DFT results

## MgHfAu2 in Fm-3m
r2SCAN meta-GGA results
ΔE_hull: 2 meV/atom
energy of cohesion: 4.32 eV atom⁻¹
electronic density of states at the Fermi level N(EF): 0.48 per eV per atom
unenhanced Sommerfeld coefficient γ: 4.56 mJ/(mol K²)
crystal density: 13.48 g/cc
SOC-corrected formation energy: -0.622 eV atom⁻¹

## MnZr6S2 in #189
r2SCAN meta-GGA results
ΔE_hull: 117 meV/atom
energy of cohesion: 5.56 eV atom⁻¹
electronic density of states at the Fermi level N(EF): 0.70 per eV per atom
unenhanced Sommerfeld coefficient γ: 14.76 mJ/(mol K²)
crystal density: 6.58 g/cc

## Ni4CeB in #191
r2SCAN meta-GGA results
ΔE_hull: 8 meV/atom
energy of cohesion: 5.22 eV atom⁻¹
electronic density of states at the Fermi level N(EF): 0.78 per eV per atom
unenhanced Sommerfeld coefficient γ: 11.04 mJ/(mol K²)
crystal density: 8.64 g/cc

## (001) Mn6MoTi5 surface in #71, 12.5 Å thick film
PBEsol+DMFT results
Sommerfeld constant: 54.08 mJ/(mol K²)

## MgPt7Sb2P2 in I4/mmm
r2SCAN meta-GGA results
ΔE_hull: 7 meV/atom
energy of cohesion: 5.05 eV atom⁻¹
electronic density of states at the Fermi level N(EF): 0.45 per eV per atom
unenhanced Sommerfeld coefficient γ: 12.7 mJ/(mol K²)
crystal density: 12.85 g/cc
SOC-corrected formation energy: -0.578 eV atom⁻¹

## MnZnBaSe3 in #63
r2SCAN+rVV10 results
constant-volume heat capacity (Cv, 50 K): 66.6 J/(mol K)
constant-volume heat capacity (Cv, 100 K): 114.6 J/(mol K)
constant-volume heat capacity (Cv, 200 K): 139.2 J/(mol K)
constant-volume heat capacity (Cv, 298 K): 144.6 J/(mol K)
constant-volume heat capacity (Cv, 600 K): 148.2 J/(mol K)
constant-volume heat capacity (Cv, 1000 K): 149.4 J/(mol K)

## PdCaSb in #62
r2SCAN meta-GGA results
ΔE_hull: 0.0 meV/atom
energy of cohesion: 3.92 eV atom⁻¹
electronic density of states at the Fermi level N(EF): 0.46 per eV per atom
unenhanced Sommerfeld coefficient γ: 3.24 mJ/(mol K²)
crystal density: 6.56 g/cc
SOC-corrected formation energy: -1.010 eV atom⁻¹

## HfScAs2 in #123
r2SCAN, harmonic, at constant volume results
lattice specific heat at 298 K in the harmonic approximation (r2SCAN): 93.6 J/(mol K)

## MoIn6O12 in #148
r2SCAN meta-GGA results
phonon entropy Sph(50 K): 32 J/(mol K)
phonon entropy Sph(100 K): 112 J/(mol K)
phonon entropy Sph(200 K): 274 J/(mol K)
phonon entropy Sph(298 K): 408 J/(mol K)
phonon entropy Sph(600 K): 697 J/(mol K)
phonon entropy Sph(1000 K): 931 J/(mol K)

## MoZrCa2O6 in #14
r2SCAN+U results
constant-volume heat capacity (Cv, 50 K): 24 J/(mol K)
constant-volume heat capacity (Cv, 100 K): 81 J/(mol K)
constant-volume heat capacity (Cv, 200 K): 160 J/(mol K)
constant-volume heat capacity (Cv, 298 K): 198 J/(mol K)
constant-volume heat capacity (Cv, 600 K): 234 J/(mol K)
constant-volume heat capacity (Cv, 1000 K): 244 J/(mol K)

## Sn6AuNi in #148
r2SCAN meta-GGA results
ΔE_hull: 119 meV/atom
energy of cohesion: 3.43 eV atom⁻¹
electronic density of states at the Fermi level N(EF): 0.43 per eV per atom
unenhanced Sommerfeld coefficient γ: 8.08 mJ/(mol K²)
crystal density: 8.37 g/cc
SOC-corrected formation energy: 0.021 eV atom⁻¹

## IrFeSe3 in #36
PBEsol+DMFT results
Sommerfeld constant: 7.710 mJ/(mol K²)

## ZnMgLaCa in #216
r2SCAN meta-GGA results
ΔE_hull: 45 meV/atom
energy of cohesion: 2.47 eV atom⁻¹
electronic density of states at the Fermi level N(EF): 0.88 per eV per atom
unenhanced Sommerfeld coefficient γ: 8.32 mJ/(mol K²)
crystal density: 3.96 g/cc

## rocksalt ScN in #225
r2SCAN meta-GGA results
direction-averaged CLTE at room temperature: 7.382 10⁻⁶/K
Grüneisen parameter at room temperature: 1.737
heat capacity at room temperature under constant pressure: 37.96 J/(mol K)
S(298.15 K): 29.90 J/(mol K)
experimental value: linear thermal expansion coefficient 8.4 10⁻⁶/K (face-centred cubic, 293 to 1343 K), heat capacity 37.1 J/(mol K) (298.15 K), standard entropy 29.7 J/(mol K) (298.15 K)

## Ti3Zn2O in P4132
r2SCAN, quasi-harmonic to first order, at constant pressure, with the electrons' part, if any results
CP (r²SCAN, T = 300 K): 136.8 J/(mol K)

## NbYN2 in #194
first-order quasi-harmonic phonons in HSE06 (with r2SCAN's k-mesh correction) results
orientationally averaged CLTE at room temperature calculated with HSE06: 5.3 10⁻⁶/K
HSE06 average coefficient of linear thermal expansion between 300 and 1000 K: 6.4 10⁻⁶/K
HSE06 Grüneisen parameter γ at room temperature: 1.55
isochoric temperature derivative of pressure at room temperature from the HSE06 hybrid functional: 3.97 MPa/K
HSE06 bulk modulus (Reuss average) at room temperature: 248.6 GPa
constant-pressure heat capacity Cp at room temperature (HSE06): 74.8 J/(mol K)